Computed values

orthorhombic CoCrF5 (space group Immm) / r2SCAN+U shifted to the HSE06 gap / long-wavelength refractive index: 1.55 / clamped-ion dielectric permittivity ε(∞): 2.39 / real refractive index (589 nm): 1.56 / long-wavelength birefringence: 0.033 / birefringence at 589 nm: 0.038 / Abbe number (ν_d): 51
tetragonal CaLa2Pt2 (space group P4/mbm) / DFT (r2SCAN) / unscreened Drude ħω_p: 3.05 eV / energy of the lowest plasmon mode: 10.90 eV / negative of the ratio of the real to the imaginary part of the permittivity at 633 nm: 0.50 / solar absorptance at zero transmittance: 44 % / light transmittance τ_v of a 10 nm layer: 43 % / width of the energy range where the principal components of Re ε differ in sign: 0.00 eV
trigonal Ca3Pt9GeB2 (space group P-3m1) / DFT (r2SCAN) / calculated energy band gap: 0.00 eV
triclinic BaGaB4O8(OH)·H2O (space group P-1) / DFT (r2SCAN) / calculated energy band gap: 5.68 eV
triclinic C24H24N10O8Zn (space group P-1) / r2SCAN+rVV10 / n(N 2p) per atom summed over filled states: 3.1 / occupied N 2p band center relative to the valence band maximum: -4.36 eV / n(H 1s) per atom summed over filled states: 0.7 / occupied H 1s band center relative to the valence band maximum: -6.02 eV
orthorhombic Eu2Pt3Sn5 (space group Cmc2_1) / DFT (r2SCAN) / average volume per atom: 22.6 Å³/atom
SrCaAl2 (space group Amm2) / DFT (r2SCAN) / ω_p: 3.32 eV / Fermi-surface rms average of v_F: 4.55 ×10⁵ m/s / ρλ: 21.4 ×10⁻¹⁶ Ω m² / minimum plasma frequency: 2.64 eV / highest plasma frequency ω_p in any direction: 3.63 eV / ρ × λ (best axis): 17.7 ×10⁻¹⁶ Ω m²
ZrSn2S4Se2 (space group Cm), +0.8% uniaxial strain along [010] / r2SCAN+D3(BJ) (remark: doubtful) / harmonic mean of the directional hole effective masses: 0.459 m₀